First-principles data

r2SCAN meta-GGA run on rhombohedral Sr2ZnPtO6 (R-3) finished: interband ε2 (0.5 eV) = 6.6, interband ε2 (0.75 eV) = 6.1, interband ε2 (1 eV) = 5.5, interband ε2 (1.25 eV) = 4.2, interband ε2 (1.5 eV) = 4.2, interband ε2 (2 eV) = 2.7
r2SCAN meta-GGA run on tetragonal La2ScPt3Ga4 (P-4m2) finished: interband ε2 (3 eV) = 9.7, interband ε2 (5 eV) = 7.7
r2SCAN meta-GGA run on tetragonal ScIn2Ga (P4/mmm) finished: interband ε2 (3 eV) = 13, interband ε2 (5 eV) = 7.8
r2SCAN+rVV10 run on rhombohedral SrCaRhGa (R3m) finished: interband ε2 (3 eV) = 4.8, interband ε2 (5 eV) = 2.6
r2SCAN meta-GGA run on NbMo2 (I4/mmm) finished: interband ε2 (0.5 eV) = 44, interband ε2 (0.75 eV) = 45, interband ε2 (1 eV) = 42, interband ε2 (1.25 eV) = 38, interband ε2 (1.5 eV) = 32, interband ε2 (2 eV) = 25
r2SCAN meta-GGA run on orthorhombic La2Pt3Al4Si2 (Cmmm) finished: interband ε2 (0.5 eV) = 84, interband ε2 (0.75 eV) = 45, interband ε2 (1 eV) = 28, interband ε2 (1.25 eV) = 23, interband ε2 (1.5 eV) = 16, interband ε2 (2 eV) = 12
r2SCAN meta-GGA run on Mg6Ag5Au (Cmmm) finished: interband ε2 (3 eV) = 3.5, interband ε2 (5 eV) = 2.7
r2SCAN meta-GGA run on tetragonal ScZr2Au (P4mm) finished: interband ε2 (0.5 eV) = 76, interband ε2 (0.75 eV) = 53, interband ε2 (1 eV) = 41, interband ε2 (1.25 eV) = 37, interband ε2 (1.5 eV) = 34, interband ε2 (2 eV) = 20